Task: estimate the r2SCAN result for monoclinic intermetallic V3Mo2Cr2 (#12).
Answer: first-neighbor distance r(Cr–Cr) 2.52 Å, first-neighbor distance r(V–V) 2.55 Å and first-neighbor distance r(Mo–Mo) 2.62 Å

Q: What does r2SCAN give for rhombohedral Al2 Ba1 O7 Sb2 (#155)?
A: The electron effective mass in the ab plane is 0.60 m_e and the c-axis electron effective mass is 26 m_e.

Q: What does r2SCAN+U give for monoclinic F1 Fe1 O3 Te1 (#14)?
A: The average self-force constant of Fe is 269 N/m, the average self-force constant of Te is 443 N/m, the average self-force constant of O is 215 N/m and the average self-force constant of F is 109 N/m.

Task: estimate the r2SCAN result for monoclinic intermetallic Ca4RuAg (#15).
Answer: Fermi-level density of states 0.57 per eV per atom

Task: estimate the r2SCAN+rVV10 result for Rb2GeOSe2 (C2/m) (remark: elastically unstable).
Answer: ρ 3.87 g/cm³

Q: What does r2SCAN give for monoclinic zinc hafnium fluoride (Zn2HfF8) (#12)?
A: The cohesive energy including spin-orbit coupling is 4.65 eV per atom.

Task: estimate the r2SCAN result for trigonal potassium dithionate (#150).
Answer: vibrational frequency with the highest IR intensity 1234 1/cm, intensity of the strongest IR band 1496 km/mol, total intensity of the IR-active modes 3502 km/mol and highest infrared-active longitudinal optical mode frequency 1286 1/cm

Q: What does HSE06 give for rhombohedral intermetallic Nb2V3Al (#166)?
A: The density of states N(E) averaged over approximately E_F ± 0.4 eV is 0.788 states/eV per atom.

Task: estimate the r2SCAN with HSE06 band edges result for the Mg_Sc defect in calcite-type scandium borate (remark: further charges may be stable).
Answer: number of unpaired electrons in the 0 charge state 1 and number of unpaired electrons in the -1 charge state 0.00

Q: What does r2SCAN give for orthorhombic intermetallic LaIrIn4 (#51)?
A: The number of electrons in occupied 5d states per La atom is 2.2, the DOS-weighted average of E − E_F over occupied La 5d states is -2.76 eV, the number of electrons in occupied 4f states per La atom is 0.2, the DOS-weighted average of E − E_F over occupied La 4f states is -1.79 eV, the number of electrons in occupied 5d states per Ir atom is 8.1 and the DOS-weighted average of E − E_F over occupied Ir 5d states is -3.19 eV.

Q: What does r2SCAN+rVV10 give for tetragonal Li1 Na1 Po1 (#129)?
A: The minimum Li–Po interatomic distance is 2.88 Å and the minimum Na–Po interatomic distance is 3.20 Å.

Q: What does r2SCAN give for InAsO3 (R3m)?
A: The electron effective mass in the ab plane is 0.45 m_e and the c-axis electron effective mass is 0.62 m_e.

Task: estimate the HSE06 result for Ca4BiBr5 (C2/m).
Answer: average volume per atom 35 Å^3/atom

Task: estimate the HSE06 result for CsAlTe2 (C2/c).
Answer: theoretical minimum direct band gap 2.87 eV and theoretical band gap with SOC 2.79 eV

Q: What does HISS+SOC give for SrCaPtAu (F-43m)?
A: The theoretical E_gap is 0.0 eV.

Q: What does PET-OMat-S+D3(BJ) (machine-learned potential) give for a two-dimensional crystal of monoclinic Mo2 Se4 Te2 W1 (#8) (2-layer slab)?
A: The cleavage energy is 0.6 J m-2.

Q: What does HSE06 + SOC give for electrons in LaInWO6 (P-31c)?
A: The (S²σ/τ)_max at room temperature subject to abs(S) ≥ 100 μV/K is 4.2 ×10¹⁰ W/(m K² s).

Q: What does r2SCAN+rVV10 give for tetragonal intermetallic Hf3Bi (#86)?
A: The ρ is 13.57 g/cm³, the E_hull (compound itself excluded from the hull) is 64 meV atom⁻¹, the energy of cohesion is 5.80 eV per atom and the DOS(E_F) is 0.56 per eV per atom.

Q: What does r2SCAN give for AgSn2GeSe4 (P2/m)?
A: The CIELAB lightness L* is 79, the a* coordinate in CIELAB color space is -1, the yellowness (b*) is 3 and the CIELAB chroma C* is 3.

Task: estimate the r2SCAN+rVV10 result for Tl9CeTe6 (I4/m).
Answer: modulus of elasticity in shear 15.5 GPa, Young's modulus 39.8 GPa, Poisson ratio (ν) 0.28, ρ 8.66 g/cm³, bulk modulus 30.5 GPa and Ranganathan–Ostoja-Starzewski anisotropy index 0.00

Task: estimate the r2SCAN + SOC result for orthorhombic intermetallic Hf2ZrMn (#63).
Answer: orbital moment μ_L of Mn for spins parallel to the c axis -0.025 Bohr magnetons and orbital moment μ_L of Mn for spins parallel to the a axis -0.031 Bohr magnetons

Task: estimate the r2SCAN result for hexagonal intermetallic BaSrRh4Sn2 (#187).
Answer: ρ 7.44 g/cm³

Task: estimate the r2SCAN+U result for monoclinic dibarium ferrite (#15).
Answer: electron effective mass m_n* (density of states) 24 m_e, 300 K effective density of conduction-band states N_C 3e+21 per cm³, spacing of the two lowest conduction bands in the spin channel of the CBM 0.00 eV, effective mass of a hole (m*_h) 5.8 m_e, density of states effective mass of holes 10 m_e and hole effective density of states (Nv) at room temperature 7.9e+20 per cm³

Q: What does r2SCAN give for monoclinic potassium mercury fluoride (K3HgF7) (#8)?
A: The mercury site moment is 0.50 Bohr magnetons.

Q: What does r2SCAN+rVV10 give for Ba2CaGa2P4 (C2/m)?
A: The phonon contribution to the Helmholtz free energy (T = 50 K) is 33 meV atom⁻¹, the phonon contribution to the Helmholtz free energy (T = 100 K) is 29 meV atom⁻¹, the phonon contribution to the Helmholtz free energy (T = 200 K) is 10 meV atom⁻¹, the phonon contribution to the Helmholtz free energy (T = 298 K) is -20 meV atom⁻¹, the phonon contribution to the Helmholtz free energy (T = 600 K) is -152 meV atom⁻¹ and the phonon contribution to the Helmholtz free energy (T = 1000 K) is -387 meV atom⁻¹.

Q: What does r2SCAN give for orthorhombic intermetallic MoCr3 (#63)?
A: The average volume per atom is 13 Å^3/atom.

Q: What does HSE06 give for tetragonal strontium ruthenium oxide (SrRuO4) (#141)?
A: The size of the largest magnetic moment inside any ruthenium atomic sphere is 0.82 Bohr magnetons and the size of the largest magnetic moment inside any oxygen atomic sphere is 0.17 Bohr magnetons.

Task: estimate the r2SCAN+rVV10 result for CoAl(110) on YF3(111) (β-YF3 structure) (remark: this method failed a lab check: a work of adhesion's change between two substrates).
Answer: reversible work per unit area to separate the interface into two free surfaces 0.680 J m-2, work of adhesion W_ad (at most 2γ_metal) 0.684 J m-2 and angle of contact 138 degrees

Task: estimate the r2SCAN result for monoclinic Bi5 S5 Si1 (#12).
Answer: formation energy -0.1 eV per atom

Q: What does PBEsol give for hexagonal As1 Ca3 Na3 Sb2 (#189)?
A: The theoretical E_gap is 1.1 eV.

Task: estimate the r2SCAN result for PbTa3S6 (P63/mcm).
Answer: R at λ = 450 nm 32 %, R at λ = 550 nm 30 %, R at λ = 633 nm 35 % and R at λ = 650 nm 36 %

Q: What does r2SCAN+rVV10 with HSE06 band edges give for interstitial O in V2O5 (C2/m) (remark: further charges may be stable)?
A: The ZPL position for hole capture by a center of charge 0 is 1.73 eV.